Computed values

Y2Se3 (yttrium sesquiselenide) (space group C2/m); r²SCAN+rVV10; ΔHf -2.1 eV per atom
Rh2BaSi9 (space group C2/c); r2SCAN meta-GGA; ΔHf -0.4 eV per atom
MoRbO3 (space group Pm-3m); r2SCAN meta-GGA; ΔHf -2.1 eV per atom
CuCNSe (space group P63mc); r2SCAN meta-GGA; ΔHf 0.2 eV per atom
KHCl2 (space group R-3m); GGA-PBEsol; ΔHf -1.3 eV per atom
Zn2In2F7 (space group C2/m); r2SCAN meta-GGA; ΔHf -2.3 eV per atom
Cu2BiLaO2Te2 (space group P4mm); r2SCAN meta-GGA; ΔHf -1.3 eV per atom
Ba4Co2Se4I5 (space group I4/m); r²SCAN+rVV10; ΔHf -1.6 eV per atom
Pt5Ag (space group P4/mmm); r2SCAN meta-GGA; ΔHf 0.0 eV per atom
Si4SO7 (space group R3); BEEF-vdW (remark: doubtful: it includes the strain energy of another functional's geometry); ΔHf -1.8 eV per atom
Ta3WSeTe7 (space group R3m); r²SCAN+rVV10; ΔHf -0.3 eV per atom
Sn2In2Sr (space group I4/mmm); r2SCAN meta-GGA; ΔHf -0.3 eV per atom
W2VTiN2 (space group Imm2); vdW-DF; ΔHf -0.8 eV per atom
CaKCO3F (space group P-6m2); HSE06 hybrid DFT; ΔHf -2.5 eV per atom
HfMnCo2 (space group Fm-3m); r2SCAN meta-GGA; ΔHf -0.3 eV per atom
SnSe2 (tin(IV) selenide) (space group R-3m); r²SCAN+rVV10; ΔHf -0.4 eV per atom; vs experiment: SnSe2 (P-3m1): formation enthalpy = -124.7 kJ/mol (298 K)